Q: What does r2SCAN give for CaLaPd5As2 [P4/mmm]?
A: The color coordinate L* is 78, the a* is -2, the CIELAB b* is 5 and the C* is 5.

Task: estimate the HSE06+SOC result for n-type conduction in β-potassium ditelluride.
Answer: Seebeck coefficient at 900 K and a carrier concentration of 1e+18 cm⁻³ -543 μV K⁻¹, Seebeck coefficient at 900 K and a carrier concentration of 1e+19 cm⁻³ -347 μV K⁻¹ and Seebeck coefficient at 900 K and a carrier concentration of 1e+20 cm⁻³ -165 μV K⁻¹

Q: What does r2SCAN+rVV10 give for AsP3 [Cm]?
A: The vibrational contribution to the free energy at 50 K is 46 meV/atom, the vibrational contribution to the free energy at 100 K is 43 meV/atom, the vibrational contribution to the free energy at 200 K is 28 meV/atom, the vibrational contribution to the free energy at 298 K is 4 meV/atom, the vibrational contribution to the free energy at 600 K is -109 meV/atom and the vibrational contribution to the free energy at 1000 K is -317 meV/atom.

Task: estimate the r2SCAN result for RbPtNp2S4 [Cmcm].
Answer: D(EF) with spin-orbit interaction 0.35 per eV per atom

Q: What does r2SCAN give for a Sb/InP(110) Schottky contact?
A: The interfacial energy is 0.66 J/m2.

Task: estimate the r2SCAN+rVV10 result for a cubic CaSe(100)/rhombohedral KHoS2(10-14) stack.
Answer: ideal work of separation 1.05 J/m2, shortest distance across the interface 2.82 angstrom and interface dipole barrier 0.276 eV

Q: What does r2SCAN give for La5Ge2Bi [I4/mcm]?
A: The modulus of the bismuth nuclear quadrupole coupling e²Qq/h is 13.6 MHz and the Bi NQR frequency ν_NQR (highest line) is 2.27 MHz.

Task: estimate the r2SCAN result for FrIrO3 [P63/mmc].
Answer: elastic constant C11 45.0 GPa, elastic constant C12 22.4 GPa, elastic constant C13 10.7 GPa, elastic constant C33 268 GPa and elastic constant C44 6.5 GPa

Q: What does r2SCAN give for BaAl2TiO6 [C2/c]?
A: The Pugh's ductility index (B/G) is 4.72, the longitudinal speed of sound is 6.16 km/s, the shear-wave speed cs is 2.50 km/s, the vm is 2.84 km/s, the Debye temperature TD is 350 K and the theoretical minimum κL is 1.1 W/mK.

Task: estimate the r2SCAN result for YNiBi [P63mc].
Answer: theoretical Eg^SOC 0.00 eV

Task: estimate the r2SCAN+rVV10 result for magnesium telluride [R3m].
Answer: mh* (ab plane) 1.5 m0 and m*h,∥c 1.2 m0

Q: What does HSE06+BSE give for PNO2F6 [Cmmm] (at 1.5 GPa)?
A: The lowest direct exciton binding energy is 2.915 eV, the lowest dipole-allowed exciton energy is 3.976 eV and the n at 589 nm including e–h interaction is 1.468.